DFT results

According to r²SCAN, Zr2MoPd in P4/mmm, No. 123 has a lowest q = 0 optical phonon frequency ν_opt (minus sign if imaginary) of 92.64 cm-1. According to HSE, RbGdSeS in P2/m has a magnetic moment of 1.8 μB/atom. According to r²SCAN, Sr2Bi2MgTi3O12 in C2, No. 5 has a formation energy per atom of -2.8 eV/atom. At the r²SCAN level, Ba3Al2Ge4 in C2/m, No. 12 shows a modulus of rigidity (G) of 32.9 GPa, an E-modulus of 79.9 GPa, a Poisson's ratio of 0.21, a mass density of 5.14 g/cm^3, a bulk modulus (K) of 46.1 GPa and a universal elastic anisotropy index of 0.52.